Calculated properties

GdKO2 (No. 166) | DFT-HSE06 (remark: other calculations of this phase find no net moment) | net moment per formula unit 7.0 μB
W2V2SSe7 (No. 156) | DFT (LDA) (remark: another spin order may be lower) | net moment per formula unit 1.05 μB
LuFeGaO4 (No. 8) | DFT-PBE (remark: another spin order may be lower) | net moment per formula unit 4.02 μB
YGaN2 (No. 33) | DFT-HSE06 | net moment per formula unit 0.00 μB
Cr4AgZnTe8 (F-43m) | DFT-HSE06 (remark: another spin order may be lower) | net moment per formula unit 11.51 μB
LiAgIn2S4 (No. 82) | r2SCANh | net moment per formula unit 0.00 μB
chalcopyrite lithium indium ditelluride (No. 122) | DFT-HSE06 | net moment per formula unit 0.00 μB
C15 Laves phase BaPt2 | DFT-PBEsol | net moment per formula unit 0.00 μB
Sc4Pb3 (No. 220) | DFT-r2SCAN | net moment per formula unit 0.00 μB
Li2CaSnO4 (No. 121) | DFT-r2SCAN | net moment per formula unit 0.00 μB
SnTe3 (R-3m) | DFT-r2SCAN | net moment per formula unit 0.00 μB
Mn2FeMoO6 (No. 1) | PBE+U | net moment per formula unit 4.0 μB
L12 FePt3 (Pm-3m) | DFT (LDA) (remark: other calculations of this phase find no net moment) | net moment per formula unit 4.06 μB
Zr2Tl2C (No. 164) | DFT-r2SCAN | net moment per formula unit 0.00 μB
Sr2Pt8As (No. 38) | DFT-r2SCAN | net moment per formula unit 0.00 μB
TiWCo9Cu (No. 160) | DFT-PBEsol (remark: another spin order may be lower) | net moment per formula unit 8.98 μB
GdCuZnP2 (P3m1) | DFT-r2SCAN (remark: the magnetic order is undecided) | net moment per formula unit 7.0 μB
palmierite-type strontium orthovanadate | PBE0 | net moment per formula unit 0.00 μB
As2TeSe2 (No. 160) | r2SCAN+rVV10 | net moment per formula unit 0.00 μB
samarium disulfide (SmS2) (No. 12) | DFT-r2SCAN (remark: 4f moments left out) | net moment per formula unit 0.00 μB
CrB3O6 (No. 194) | DFT-r2SCAN | net moment per formula unit 0.00 μB
AgGa11O12F12 (No. 5) | DFT-r2SCAN | net moment per formula unit 0.00 μB
Cu3HgS8 (No. 12) | r2SCAN+rVV10 | net moment per formula unit 0.00 μB
HgZn15Ge15Sb32Po (No. 81) | HSEsol | net moment per formula unit 0.00 μB
CeThIr2P2 (No. 164) | DFT-r2SCAN | net moment per formula unit 0.00 μB
Al2V3S6 (No. 163) | DFT-r2SCAN | net moment per formula unit 0.00 μB
MnPtCu2 (No. 123) | PBEsol+SOC | net moment per formula unit 4.54 μB
La3MnGaS7 (No. 173) | DFT-PBEsol (remark: not the ground state) | net moment per formula unit 5.00 μB
GdMn2Si2 (No. 139) | DFT-r2SCAN (remark: another spin order may be lower) | net moment per formula unit 11.74 μB
AsF3 (P63) | r2SCAN+D4 | net moment per formula unit 0.00 μB
Ba2CuN2 (No. 139) | DFT-PBE | net moment per formula unit 0.91 μB
TlAg47S24 (No. 6) | r2SCANh | net moment per formula unit 0.00 μB